Nb9O (space group Im-3m) by r²SCAN -> unit cell volume 1016 Å³, number of atoms in the cell 60, volume per atom 16.93 Å³
SrSc2TiO6 (space group R32) by rigid-ion Morse (force field) -> unit cell volume (hexagonal axes) 383.2 Å³, number of formula units Z 3
MnFe2Al3 (space group P4/mmm) by r²SCAN (remark: doubtful: it relaxed to a cell whose proportions differ from the given one's by over 8%) -> unit cell volume 78.64 Å³, number of formula units Z 1, volume per atom 13.11 Å³
MgCdO2 (space group R3m) by SCAN -> unit cell volume (hexagonal axes) 166.8 Å³, number of formula units Z 3
LuFe2 (space group Fd-3m) by PET-OMat-S (machine-learned potential) -> unit cell volume (24 atoms) 362.5 Å³
Sr2CaO3 (space group P-3m1) by PBEsol -> unit cell volume 94.11 Å³, number of formula units Z 1
A15 V3Sb (space group Pm-3n) by r²SCAN -> unit cell volume 118.3 Å³, number of atoms in the cell 8
zinc diphosphide (space group P6_3/mmc) by PBEsol -> unit cell volume 92.00 Å³, number of formula units Z 2, volume per atom 15.33 Å³